Calculated properties

With r2SCAN+DMFT on the frontier bands at 600 K with U = 4.2 eV and J = 0.48 eV, we obtain for cubic perovskite SrVO3 (u: 4.2, j: 0.48, bands: r2scan, kelvin: 600) an instantaneous on-site magnetic moment along a single axis from dynamical mean-field theory applied to the frontier bands of 1.01 μ_B.